Simulation summary

Formula	Space group	Method	Result
Ag2SeO4	Fddd	HSEsol	unit-cell volume (Z = 8) 810.3 Å³
monoclinic Sr₂CaGa₂As₄	C2/m, #12	DFT (PBEsol)	unit-cell volume 443.2 Å³; number of atoms in the cell 18
Sn2GeSi	P-4m2	DFT-LDA	unit-cell volume 109.8 Å³; number of formula units Z 1; volume per atom 27.45 Å³
Ca2Zn3Al	P63/mmc	r2SCAN+D4	unit-cell volume (12 atoms) 235.8 Å³; volume per atom 19.65 Å³